[r2SCANh, of the electrons alone, at long wavelengths] PrGaO3 (Pnma): refractive index anisotropy (Δn) = 0.038, refractive index = 2.078
[r2SCAN, of the electrons alone, at long wavelengths] KMgAsO4 (P6_3): refractive index anisotropy (Δn) = 0.014, refractive index = 1.556
[PBE0, of the electrons alone, at long wavelengths] pyrochlore Y2Hf2O7 (Fd-3m): refractive index anisotropy (Δn) = 0.000, refractive index = 1.988
[HSE06, of the electrons alone, at long wavelengths] ordered Sc0.125Al0.875N (Cm): refractive index anisotropy (Δn) = 0.038, refractive index = 2.094
[r2SCAN, of the electrons alone, at long wavelengths] barium metavanadate (BaV2O6) (C222): refractive index anisotropy (Δn) = 0.080, refractive index = 1.898
[r2SCANh, of the electrons alone, at long wavelengths] Cu2AlBSe4 (I-4): refractive index anisotropy (Δn) = 0.015, refractive index = 2.675
[r2SCANh, of the electrons alone, at long wavelengths] CuNbO3 (C2/m): refractive index anisotropy (Δn) = 0.198, refractive index = 2.246
[HSE06, of the electrons alone, at long wavelengths] Pb2TiO3(TeO3) (R3): refractive index anisotropy (Δn) = 0.216, refractive index = 2.260